Simulation summary

monoclinic K3Al2As3 (P21/m) by r2SCAN and r2SCAN+rVV10 → highest polar longitudinal frequency 409 cm-1
monoclinic Li3Tb2DyS6 (C2/m) by r2SCAN meta-GGA → nearest neighbours (Dy–S) 2.73 Å, nearest neighbours (Li–S) 2.73 Å, nearest neighbours (Tb–S) 2.74 Å
monoclinic SrPt3Au9 (C2/m) by r2SCAN meta-GGA → mean Bader charge (Sr) 1.52 e, mean Bader charge (Pt) -0.21 e, mean Bader charge (Au) -0.10 e
Sc2TeSe3 (P1), -1.5% biaxial strain in the (010) plane by DFT (PBEsol) → lowest optical phonon at the zone centre (negative if imaginary) 45.88 cm⁻¹
Rb2ZnH4 (I4/mmm) by DFT-LDA → lowest optical phonon at the zone centre (negative if imaginary) -103.6 cm⁻¹, mean electronic relative permittivity 5.072, long-wavelength refractive index (mean over directions) 2.252, birefringence (extraordinary less ordinary index) -0.234
monoclinic ZnSc2(SeO3)4 (Pc) by r2SCAN meta-GGA → mean electron effective mass 5.80 electron masses
tetragonal Ca2LaY (P4mm) by r2SCAN meta-GGA → electrons per atom (filled shells, La 5d) 2.6, band centre from the Fermi level (filled shells, La 5d) -0.82 eV, electrons per atom (filled shells, La 4f) 0.1, band centre from the Fermi level (filled shells, La 4f) -0.56 eV, electrons per atom (filled shells, Y 4d) 2.0, band centre from the Fermi level (filled shells, Y 4d) -0.77 eV
orthorhombic Al3B2As5 (Imm2), (100) facet, 5.6 Å thick by r2SCAN meta-GGA → surface energy 0.89 J/m²
orthorhombic CoCrO4 (Cmcm) by HSE06 hybrid DFT → electronic permittivity 4.60, refractive index 2.15, birefringence 0.206, reflectance below the gap 0.133, electronic polarisability 9.29 Å³ per formula unit
monoclinic ordered AuIn0.5Al0.5 (P21/m) by r2SCAN meta-GGA → elastic constant (C46) 1.2 GPa
tetragonal Ba2YPd3Sb4 (P-4m2) by r2SCAN+rVV10 → unscreened plasma energy of free electrons 2.75 eV, least unscreened plasma energy over polarisations 1.19 eV, lowest plasmon 12.11 eV, sunlight absorbed by an opaque piece 56 %, daylight through a 10 nm film 40 %, width of hyperbolic range 0.00 eV
monoclinic Cs4As2S5 (Cm) by r2SCAN+rVV10 → electron density of states mass 2.0 m_e, effective density of conduction states at 300 K 7e+19 per cm³, distance to the next conduction band 0.18 eV, hole mass 6.6 m_e, hole density of states mass 7.1 m_e, effective density of valence states at 300 K 4.8e+20 per cm³
hexagonal Ca3P2 (P63/mmc) by GLLB-SC (remark: doubtful) → mean electron effective mass 0.91 electron masses
C2/m TaSb2(20-1) on I4/mcm Zr2Si(211) by r2SCAN+rVV10 → work of separation 2.32 J/m², shortest distance across 2.61 Å, contact potential 0.80 eV
hexagonal ZrNbAl4 (P6/mmm) by HSE06 hybrid DFT → volume 17.0 Å³ per atom
triclinic CsKH2O2 (P1) by DD-RSH-CAM → calculated band gap 7.62 eV